Calculated properties

Compound  Theory  Remark  Result
monoclinic In2Ge2O7(110)/hexagonal MoS2(0001) junction  r²SCAN+rVV10  -  ideal work of separation (W_sep) 0.307 J/m2; shortest interatomic distance across the interface 2.84 Å; dipole-induced potential shift at the interface 0.264 eV
Ti-terminated Ti2AlC(0001) covered by Ca(001)  r²SCAN+rVV10  -  separation work 1.98 J/m2; work of adhesion (limited to the metal's work of cohesion) 1.10 J/m2; Young contact angle θY 0 °; equilibrium interfacial distance d0 2.90 Å
trigonal TiS2(0001)/antifluorite Na2Te(111) junction  r²SCAN+rVV10  -  ideal work of separation (W_sep) 0.39 J/m2; shortest interatomic distance across the interface 2.75 Å; dipole-induced potential shift at the interface 1.78 eV
kagome CoSn(10-10)/rock-salt MgO(100) junction  r²SCAN+rVV10  this method failed a lab check: work of separation  ideal work of separation (W_sep) 0.631 J/m2
P-3m1 Nd2O2Se(0001) on P63/mmc MoTe2(0001)  r²SCAN+rVV10  -  ideal work of separation (W_sep) 0.382 J/m2; shortest interatomic distance across the interface 3.15 Å; dipole-induced potential shift at the interface -0.195 eV
tetragonal TaMoN(001)/tetragonal ZrO2(100) junction, coincidence cell 2  r²SCAN+rVV10  this method failed a lab check: work of separation  ideal work of separation (W_sep) 1.52 J/m2
hexagonal AuSn(10-11)/orthorhombic La4O4Se3(010) junction  r²SCAN+rVV10  this method failed a lab check: work of separation  ideal work of separation (W_sep) 1.14 J/m2
ε-TaN-structured TaN(11−20) covered by CuAu(101)  r²SCAN+rVV10  -  separation work 1.67 J/m2; work of adhesion (limited to the metal's work of cohesion) 1.67 J/m2; Young contact angle θY 79 °; equilibrium interfacial distance d0 2.07 Å
tetragonal CoSn2(110)/rhombohedral LaAlO3(10-11) junction  r²SCAN+rVV10  this method failed a lab check: work of separation  ideal work of separation (W_sep) 0.814 J/m2
α-Al(110)/orthorhombic V3B4(110) junction  r²SCAN+rVV10  -  ideal work of separation (W_sep) 2.95 J/m2; shortest interatomic distance across the interface 2.14 Å; CPD -0.686 eV
orthorhombic BaPd(010)/α-W(110) junction  r²SCAN+rVV10  -  ideal work of separation (W_sep) 1.91 J/m2; shortest interatomic distance across the interface 2.56 Å; CPD -2.79 eV
Cmcm ScGe2(010) on P4/nmm WO3(001)  r²SCAN+rVV10  this method failed a lab check: work of separation  ideal work of separation (W_sep) 2.12 J/m2